1. Bi4As3Se (Pm): r2SCAN+rVV10 net magnetic moment 0.00 μB per formula unit
2. rhombohedral Pa2SBr2 (R-3m): r2SCAN+rVV10 net magnetic moment 0.00 μB per formula unit
3. FeCoP (Pnma): PBEsol net magnetic moment 1.95 μB per formula unit
4. CdCo3O4 (P-4m2): LDA (remark: not the ground state) net magnetic moment 8.45 μB per formula unit
5. cubic Y3Se4 (Pm-3m): r2SCAN+rVV10 net magnetic moment 0.00 μB per formula unit
6. orthorhombic GaTb3O6 (Cmc2_1): r2SCAN (remark: 4f moments left out) net magnetic moment 0.00 μB per formula unit
7. rhombohedral GeSb2Te (R-3m): r2SCAN net magnetic moment 0.00 μB per formula unit
8. cubic InFe2Tm (Fm-3m): PBEsol (remark: another spin order may be lower) net magnetic moment 5.59 μB per formula unit
9. tetragonal Bi2PtSr (P4/nmm): r2SCAN+rVV10 net magnetic moment 0.00 μB per formula unit
10. thortveitite-type indium digermanate: r2SCAN net magnetic moment 0.00 μB per formula unit
11. tetragonal MgBi2PbO8 (P-42_1m): r2SCAN net magnetic moment 0.00 μB per formula unit
12. BBi (P-1): r2SCAN+rVV10 net magnetic moment 0.00 μB per formula unit
13. Ga2Sn2O5 (Cmmm): r2SCAN+rVV10 net magnetic moment 0.00 μB per formula unit
14. CsCl-type GaRu: revPBE net magnetic moment 0.00 μB per formula unit
15. trigonal vanadium(IV) selenide (P-3m1): r2SCAN+rVV10 net magnetic moment 0.00 μB per formula unit
16. monoclinic Ti2Fe2Ca4O11 (Cc): r2SCAN+U net magnetic moment 0.00 μB per formula unit
17. PtI2 (R-3): r2SCAN+rVV10 net magnetic moment 0.00 μB per formula unit
18. fluorite-type niobium dihydride (Fm-3m): r2SCAN+rVV10 net magnetic moment 0.00 μB per formula unit
19. rhombohedral Sn4As3 (R-3m): r2SCAN+rVV10 net magnetic moment 0.00 μB per formula unit
20. 2H-VTe2 (P63/mmc): r2SCAN+rVV10+SOC (remark: other calculations of this phase find no net moment) net magnetic moment 1.05 μB per formula unit
21. monoclinic AuPtTe4 (C2/m): r2SCAN+rVV10 net magnetic moment 0.00 μB per formula unit
22. trigonal VCa2I6 (P-31m): LDA (remark: another spin order may be lower) net magnetic moment 3.00 μB per formula unit
23. monoclinic Zr3Th2Sc5C2N8 (Cm): r2SCAN net magnetic moment 0.00 μB per formula unit
24. tetragonal ZnCu5Mn2 (P4/mmm): r2SCAN net magnetic moment 8.0 μB per formula unit
25. BaHfAg4 (P6/mmm): r2SCAN net magnetic moment 0.00 μB per formula unit
26. orthorhombic GaFe2O4 (Imma): r2SCAN net magnetic moment 0.38 μB per formula unit
27. CaMg15Zn16S32 (I-4m2): r2SCANh net magnetic moment 0.00 μB per formula unit
28. cubic Fe2Pt (Fm-3m): SCAN (remark: another spin order may be lower) net magnetic moment 7.09 μB per formula unit
29. SrMgB2O5 (P21): r2SCAN net magnetic moment 0.00 μB per formula unit
30. trigonal CrAl3O6 (P321): r2SCAN+U net magnetic moment 0.00 μB per formula unit
31. orthorhombic TiLuF6 (Immm): r2SCAN+U net magnetic moment 1.00 μB per formula unit
32. tetragonal Sn4LiRb2 (P422): PBE net magnetic moment 0.00 μB per formula unit